First-principles data

Zr2TiPtN (P4/mmm) was studied in DFT-r2SCAN, where its plasma frequency ωp equals 3.84 eV, its RMS Fermi velocity equals 3.88 ×10⁵ m/s, its interconnect figure of merit ρλ equals 14.5 ×10⁻¹⁶ Ω m², its lowest Drude plasma frequency equals 3.75 eV, its maximum plasma frequency equals 4.01 eV and its figure of merit ρλ along the optimal transport axis equals 13.4 ×10⁻¹⁶ Ω m².

RbPrS2 (R-3m) (at 600 K) was studied in r2SCAN+rVV10, where its phonon frequency at 50% of cumulative κ_lat (grain size 100 nm) equals 58 cm-1 and its phonon frequency at 90% of cumulative κ_lat (grain size 100 nm) equals 116 cm-1.

Sr2Fe2O5 (Fmmm) was studied in r2SCAN+U, where its convex hull distance ΔE_hull equals 27 meV per atom and its volumetric mass density equals 4.94 g/cm3.

C12H12Cl3NO2 (P-1) was studied in r2SCAN+rVV10 shifted to the HSE06 gap, where its static index of refraction (electronic only) equals 1.92, its ion-clamped dielectric constant equals 3.68, its birefringence Δn at long wavelengths equals 0.595, its birefringence value (Δn) at λ = 589 nm equals 2.092 and its lowest photon energy with direct absorption coefficient α_dir ≥ 1 μm⁻¹ equals 1.79 eV.